Calculated properties

Formula	Space group	Functional	Result
Al4BaSe7	Pmn21	r2SCAN+rVV10	E_above_hull 12 meV/atom; E_coh 4.30 eV/atom; density 4.25 g/cm³
C10H10Br2Cl4CuN2	P-1	r2SCAN+rVV10	E_above_hull 218 meV/atom; E_coh 4.43 eV/atom; density 2.22 g/cm³
C13H18BrNO2S	P-1	r2SCAN+rVV10	E_above_hull 175 meV/atom; E_coh 4.56 eV/atom; density 1.65 g/cm³
AcS2	P21/c	r2SCAN+rVV10	E_above_hull 0.0 meV/atom; E_coh 5.53 eV/atom; density 6.37 g/cm³; energy of formation including the spin-orbit interaction -2.198 eV/atom
BaInO5Ta	C2/c	DFT (r2SCAN)	E_above_hull 96 meV/atom; E_coh 6.09 eV/atom; density 6.80 g/cm³; energy of formation including the spin-orbit interaction -2.760 eV/atom
RbSH	R3m	r2SCAN+rVV10	E_above_hull 16 meV/atom; E_coh 2.99 eV/atom; density 2.57 g/cm³
Cl6Cs2NaYb	Fm-3m	r2SCAN+rVV10	E_above_hull 0.0 meV/atom; E_coh 3.71 eV/atom; density 3.79 g/cm³; energy of formation including the spin-orbit interaction -2.443 eV/atom
CoF6Na	R-3m	r2SCAN+U	E_above_hull 19 meV/atom; density 3.41 g/cm³
CsAlF4	Pnma	DFT (r2SCAN)	E_above_hull 6 meV/atom; E_coh 4.95 eV/atom; density 3.73 g/cm³
F6IrTl2	I4/mmm	DFT (r2SCAN)	E_above_hull 13 meV/atom; E_coh 3.73 eV/atom; density 7.54 g/cm³; energy of formation including the spin-orbit interaction -1.860 eV/atom
KSb4O6I	P6/mmm	DFT (r2SCAN)	E_above_hull 45 meV/atom; E_coh 3.86 eV/atom; density 4.50 g/cm³; energy of formation including the spin-orbit interaction -1.399 eV/atom
Cu2HLi3O14P4	P-1	r2SCAN+U	E_above_hull 31 meV/atom; density 3.08 g/cm³
LaAgSnTe3	Cmcm	r2SCAN+rVV10	E_above_hull 88 meV/atom; E_coh 3.89 eV/atom; density 6.63 g/cm³; energy of formation including the spin-orbit interaction -0.819 eV/atom
B2BaBe2F2MgO6	P-3c1	DFT (r2SCAN)	E_above_hull 0.0 meV/atom; E_coh 6.21 eV/atom; density 3.97 g/cm³
SrCa2TeO6	R-3	DFT (r2SCAN)	E_above_hull 87 meV/atom; E_coh 5.06 eV/atom; density 4.55 g/cm³; energy of formation including the spin-orbit interaction -2.525 eV/atom
Cl3CrRb	P-1	r2SCAN+U+rVV10	E_above_hull 0.0 meV/atom; density 3.12 g/cm³